Calculated properties

At the HSE06 level, BiZr2 in I4/mmm, tetragonal (keeping the Ti2Bi lattice) (remark: without LO-TO splitting) shows a top zone-centre optical mode of 270 cm⁻¹.
According to r²SCAN, AlAgSr in Pnma, orthorhombic has a distance between the nearest silver and aluminum atoms of 2.70 angstrom and a distance between the nearest strontium and silver atoms of 3.19 angstrom.
According to r²SCAN, the (10-10) surface of Ba3Ga3Sn2SbO14 in P321 has a γ_surf of 0.80 J m⁻².
At the PBEsol level, PdIrV in P6_3/mmc, hexagonal shows a K0 of 272 GPa.
According to r2SCAN+U+rVV10, Mn2Rb3Br2Cl5 in I4/mmm, tetragonal has a Rb 4p electron count per atom (filled states) of 6.0, a rubidium 4p band centre (filled states only, valence band top at zero) of -9.15 eV, a Mn 3d electron count per atom (filled states) of 5.2, a manganese 3d band centre (filled states only, valence band top at zero) of -2.65 eV, a Br 4p electron count per atom (filled states) of 5.7 and a bromine 4p band centre (filled states only, valence band top at zero) of -1.06 eV.
According to HSE06 with spin–orbit coupling, Ir4YB4 in P4_2/n, tetragonal has a σ/τ at zero doping and T = 300 K of 110 ×10¹⁸ per Ω m s, a σ/τ at zero doping and T = 600 K of 110 ×10¹⁸ per Ω m s and a σ/τ at zero doping and T = 900 K of 110 ×10¹⁸ per Ω m s.
According to PET-OMat-S (machine-learned potential), ZnCdGeO4 in Imma, orthorhombic has a volume of 12.2 Å3/atom.
According to r²SCAN, the (001) surface plane of MnCrTiC in P4/nmm, tetragonal has a γ_surf of 2.07 J m⁻².
According to r2SCAN+rVV10 shifted to the HSE06 gap, LiGeN in P6_3mc, hexagonal has a calculated optical absorption onset relative to Eg of 0.93 eV, an energy at which direct absorption first reaches 10 per micrometre of 3.16 eV, a direct optical absorption coefficient α at λ = 589 nm of 0.00 per μm and an ideal solar cell efficiency for a 0.5 μm thick absorber with direct absorption only of 2.1 %.
According to r2SCAN+rVV10, Zn2Ag2RbBr7 in R32, rhombohedral has a Vzz(Zn) of 2.13 ×10²¹ V/m², a (Vxx − Vyy)/Vzz at the Zn site of 0.00, an absolute value of the nuclear quadrupole coupling constant of zinc of 6.27 MHz and a highest-frequency Zn NQR line of 1.88 MHz.
At the r²SCAN level, CrPdLaO6 in P-31c, trigonal shows a calculated minimum direct band gap of 0.47 eV.
At the HSE06 level, Ga2HgS2Se2 in C2, monoclinic shows a calculated bandgap energy of 2.16 eV.
According to PBEsol, NiPt2Zr3Si3 in P3m1, trigonal (keeping the Ti3Pt2NiSi3 lattice) has a ΘD (elastic) of 409.1 K.
At the r²SCAN level, MgZrHg2 in P4/mmm shows an interband ε2 at 3 eV of 21 and an interband ε2 at 5 eV of 3.9.
According to r2SCAN+rVV10, Co2FeAl (111) [Fm-3m] deposited on Tm (0001) [P6_3/mmc] has a work of interfacial separation of 4.26 J m⁻², a shortest interatomic distance across the interface of 2.35 angstrom and a V_CPD of 0.70 eV.
At the r2SCAN with HSE06 band edges level, Si_N in β-Si3N4 in P6_3/m, hexagonal (2c site (1/3, 2/3, 0.25)) (remark: further charges may be stable) shows a (+3/+2) level's depth below the conduction band minimum of 5.57 eV, a (+2/+1) level relative to the valence band maximum of 0.42 eV, a (+2/+1) level's depth below the conduction band minimum of 5.35 eV, a (+1/0) level relative to the valence band maximum of 3.63 eV and a donor ionization energy (+1/0) of 2.14 eV.